DFT (r2SCAN) gives In₃Ti₄ in P6/mmm a conventional cell volume of 133.0 Å³, a number of atoms in the cell of 7 and a volume per atom of 19.00 Å³.

PET-OMat-S (machine-learned potential) gives Cu3AgIn5 in I-4m2 a conventional cell volume (18 atoms) of 377.0 Å³.